- Li9Al13Cr6O30 (P2/m): r2SCAN+U largest atom-resolved magnetic moment 3.00 μ_B, magnetization 0.53 T
- Sc6Se5 (R3m): DFT (r2SCAN) (remark: the magnetic order is undecided) largest atom-resolved magnetic moment 0.15 μ_B, magnetization 0.02 T, absolute value of the spin polarization at E_F 2 %, FM stabilisation energy against the most favourable competing order 0.0 meV per magnetic atom
- Ti2SeS2 (Fddd, no. 70): r2SCAN+rVV10 (remark: the magnetic order is undecided) largest atom-resolved magnetic moment 0.45 μ_B, magnetization 0.00 T, absolute value of the spin polarization at E_F 0.00 %, FM stabilisation energy against the most favourable competing order -3 meV per magnetic atom
- Fe2Nb4O13 (C2/m): DFT (r2SCAN) largest atom-resolved magnetic moment 3.82 μ_B, FM stabilisation energy against the most favourable competing order -123.1 meV per magnetic atom
- NiRh2O4 (Imma, no. 74): r2SCAN+U largest atom-resolved magnetic moment 1.63 μ_B, magnetization 0.00 T, FM stabilisation energy against the most favourable competing order -5 meV per magnetic atom
- In2V2O7 (C2/m, no. 12): r2SCANh largest atom-resolved magnetic moment 0.79 μ_B, magnetization 0.16 T
- YbCrO3 (Pnma, no. 62): r2SCAN+U largest atom-resolved magnetic moment 2.35 μ_B, magnetization 0.00 T, FM stabilisation energy against the most favourable competing order -33 meV per magnetic atom; vs experimental value: ordered moment = 2.8 μB (orthorhombic perovskite, for Cr, neutron diffraction)
- NiPd3 (P63/mmc): DFT (r2SCAN) largest atom-resolved magnetic moment 1.23 μ_B, magnetization 0.43 T, absolute value of the spin polarization at E_F 70 %
- Ca7Cu8NiO16 (Pmm2, no. 25): r2SCAN+U largest atom-resolved magnetic moment 1.69 μ_B, magnetization 0.06 T, FM stabilisation energy against the most favourable competing order 1 meV per magnetic atom
- V3MnGa2N2 (P63/mmc, no. 194): DFT (r2SCAN) largest atom-resolved magnetic moment 2.92 μ_B, magnetization 0.14 T, absolute value of the spin polarization at E_F 40 %, FM stabilisation energy against the most favourable competing order 12 meV per magnetic atom
- MnScO3 (P63cm, no. 185): r2SCAN+U largest atom-resolved magnetic moment 3.24 μ_B, magnetization 0.28 T, FM stabilisation energy against the most favourable competing order -61.2 meV per magnetic atom; vs experimental value: ordered moment = 4 μB (hexagonal YMnO3 type, for Mn, approximate, neutron diffraction)
- FePb2Sb (I4/mmm, no. 139): r2SCAN+rVV10 (remark: the magnetic order is undecided) largest atom-resolved magnetic moment 2.49 μ_B, magnetization 0.00 T, absolute value of the spin polarization at E_F 0.00 %, FM stabilisation energy against the most favourable competing order -2 meV per magnetic atom
- La2Co2S5 (Pbam, no. 55): r2SCAN+rVV10 largest atom-resolved magnetic moment 2.09 μ_B, magnetization 0.00 T, FM stabilisation energy against the most favourable competing order -57.5 meV per magnetic atom
- K2Zn3Bi3 (P63/mcm): r2SCAN+rVV10 largest atom-resolved magnetic moment 0.03 μ_B, magnetization 0.01 T, absolute value of the spin polarization at E_F 51 %
- Al15VTe8S16 (Pc): r2SCAN+rVV10 (remark: the magnetic order is undecided) largest atom-resolved magnetic moment 1.73 μ_B, magnetization 0.02 T, FM stabilisation energy against the most favourable competing order 0.0 meV per magnetic atom
- V2FeIr (Fm-3m, no. 225): DFT (r2SCAN) largest atom-resolved magnetic moment 2.56 μ_B, magnetization 0.22 T, absolute value of the spin polarization at E_F 20 %, FM stabilisation energy against the most favourable competing order 7 meV per magnetic atom
- CaVSiO5 (C2/c): r2SCAN+U (remark: the magnetic order is undecided) largest atom-resolved magnetic moment 0.79 μ_B, magnetization 0.00 T, FM stabilisation energy against the most favourable competing order -1 meV per magnetic atom
- NaYVWO6 (P21, no. 4): r2SCAN+U largest atom-resolved magnetic moment 1.51 μ_B, magnetization 0.00 T, FM stabilisation energy against the most favourable competing order -1.2 meV per magnetic atom
- Ba3Ru2O7 (I4/mmm, no. 139): DFT (r2SCAN) (remark: the magnetic order is undecided) largest atom-resolved magnetic moment 1.15 μ_B, magnetization 0.28 T, absolute value of the spin polarization at E_F 76 %, FM stabilisation energy against the most favourable competing order 0.0 meV per magnetic atom
- FeTi6SbO16 (C2/m): r2SCAN+U largest atom-resolved magnetic moment 4.02 μ_B, magnetization 0.00 T, FM stabilisation energy against the most favourable competing order -2 meV per magnetic atom
- Ba3V2O7 (I4/mmm, no. 139): r2SCAN+rVV10 (remark: the magnetic order is undecided) largest atom-resolved magnetic moment 0.83 μ_B, magnetization 0.14 T, FM stabilisation energy against the most favourable competing order 0.0 meV per magnetic atom
- Nb2Fe3Co (P63/mmc, no. 194): DFT (r2SCAN) largest atom-resolved magnetic moment 2.62 μ_B, magnetization 1.27 T, absolute value of the spin polarization at E_F 18 %, FM stabilisation energy against the most favourable competing order 4 meV per magnetic atom
- Ti4Mo2Fe7 (R-3m, no. 166): DFT (r2SCAN) largest atom-resolved magnetic moment 2.54 μ_B, magnetization 0.72 T, absolute value of the spin polarization at E_F 18 %
- V6Ni16Si7 (Fm-3m): DFT (r2SCAN) largest atom-resolved magnetic moment 1.79 μ_B, magnetization 0.12 T, absolute value of the spin polarization at E_F 4 %, FM stabilisation energy against the most favourable competing order -30 meV per magnetic atom
- Fe2O3 (C2/c): r2SCAN+U largest atom-resolved magnetic moment 3.96 μ_B, magnetization 0.53 T, FM stabilisation energy against the most favourable competing order -271 meV per magnetic atom; vs experimental value: Fe2O3 (α, corundum, R-3c): ordered moment = 5 μB (for Fe, approximate, neutron diffraction); Fe2O3 (γ): saturation magnetisation = 0.503 T
- Sr2CoPdO4 (P2/m): r2SCAN+U largest atom-resolved magnetic moment 2.41 μ_B, magnetization 0.00 T, FM stabilisation energy against the most favourable competing order -75 meV per magnetic atom
- Co3Ga (P63/mmc, no. 194): DFT (r2SCAN) largest atom-resolved magnetic moment 1.77 μ_B, magnetization 1.27 T, absolute value of the spin polarization at E_F 73 %
- PbNiMn2O6 (R-3, no. 148): r2SCANh (remark: the magnetic order is undecided) largest atom-resolved magnetic moment 2.54 μ_B, magnetization 0.00 T, FM stabilisation energy against the most favourable competing order -46 meV per magnetic atom
- CaNiAs2O7 (P-1, no. 2): r2SCAN+U largest atom-resolved magnetic moment 1.72 μ_B, magnetization 0.00 T, FM stabilisation energy against the most favourable competing order -3 meV per magnetic atom
- CuAu2O4 (Cmmm): DFT (r2SCAN) largest atom-resolved magnetic moment 0.57 μ_B, magnetization 0.00 T, FM stabilisation energy against the most favourable competing order -11.1 meV per magnetic atom
- Co7Pd2S8 (R3m, no. 160): DFT (r2SCAN) largest atom-resolved magnetic moment 1.11 μ_B, magnetization 0.01 T, absolute value of the spin polarization at E_F 4 %
- Ba4NbBi4 (P42/nmc, no. 137): r2SCAN+rVV10 largest atom-resolved magnetic moment 0.56 μ_B, magnetization 0.03 T, FM stabilisation energy against the most favourable competing order 42 meV per magnetic atom